Task: estimate the r2SCAN and r2SCAN+rVV10 result for AlLaBa₂S₅ (Cmc2₁, no. 36).
Answer: largest Pockels coefficient 2.08 pm/V, largest n3r 21.9 pm/V and largest n3r over the permittivity along the field 1.97 pm/V

Q: What does HSE06+SOC give for mobile electrons in Mo₂BiAgO₈ (I-4m2, no. 119)?
A: The highest power factor over relaxation time (300 K) is 13 ×10¹⁰ W/(m K² s), the highest power factor over relaxation time (600 K) is 29 ×10¹⁰ W/(m K² s) and the highest power factor over relaxation time (900 K) is 37 ×10¹⁰ W/(m K² s).

Task: estimate the r2SCAN meta-GGA result for iridium(III) fluoride (Fd-3m, no. 227).
Answer: mean electron mass 4.80 electron masses

Q: What does r2SCAN meta-GGA give for MnMo₂WB₄ (Amm2, no. 38)?
A: The states at the Fermi level is 0.37 per eV per atom.

Task: estimate the r2SCAN meta-GGA result for Ni₂Mg (Fd-3m, no. 227).
Answer: magnetisation 0.18 T and spin polarisation at Fermi level -34 %

Task: estimate the r2SCAN+rVV10 result for InHf₂ (I4/mcm, no. 140).
Answer: shear modulus 52 GPa and Young's modulus 136 GPa

Task: estimate the r2SCAN+U result for CuTi₃V₂P₆O₂₄ (P1, no. 1).
Answer: net moment 0.14 μB per atom

Q: What does r2SCAN+SOC give for Ru₂MnMg (P4/mmm, no. 123)?
A: The magnetic anisotropy constant is 1.63 MJ/m³ and the magnetic anisotropy energy is 0.57 meV per magnetic atom.

Q: What does r2SCAN+D3(BJ) give for K2SrOsO6 (Fm-3m)?
A: The lowest optical phonon at the zone centre (negative if imaginary) is -65.01 cm⁻¹ and the birefringence (extraordinary less ordinary index) is 0.000.

Q: What does r2SCAN+rVV10 shifted to the HSE06 gap give for C₁₂H₆N₂S₄ (P2₁/c, no. 14)?
A: The refractive index at long wavelengths is 2.17, the electronic permittivity is 4.72, the refractive index at 589 nm is 2.62, the birefringence at long wavelengths is 0.667, the birefringence at 589 nm is 1.177 and the onset of direct absorption at 1 per μm is 2.44 eV.

Q: What does r2SCAN with hybrid band edges give for a-Zr₀.₆Hf₀.₄O₂/4H-SiC (remark: a learned potential made the glass)?
A: The hole barrier is 1.986 eV.

Task: estimate the HSE06 on a learned potential's paths result for vacancy-mediated copper self-diffusion in α-copper(I) gallium oxide (ion charge: 1, path: the easiest).
Answer: migration barrier 0.90 eV

Task: estimate the r2SCAN meta-GGA result for SnIn₃O₆ (R-3, no. 148).
Answer: net moment 0.00 μB per atom

Q: What does r2SCAN with HSE06 band edges give for an aluminum-on-magnesium substitution in dibarium magnesium disilicate (C2/c, no. 15) (in the growth limit that most favours this defect)?
A: The formation energy with Fermi level at valence band top (charge +1) is -4.35 eV, the formation energy with Fermi level at valence band top (charge 0) is 1.35 eV and the formation energy with Fermi level at valence band top (charge -1) is 7.26 eV.

Q: What does r2SCAN and r2SCAN+rVV10 give for GeB₂F₈ (C2, no. 5) (remark: signs depend on the cell's orientation)?
A: The Pockels coefficient (r12) is 1.54 pm/V and the Pockels coefficient (r52) is -1.31 pm/V.

Task: estimate the r2SCAN meta-GGA result for Ag₅Ca (F-43m, no. 216).
Answer: states at the Fermi level per eV per atom of its element (Ca 3d) 0.37 and states at the Fermi level per eV per atom of its element (Ag 4d) 0.046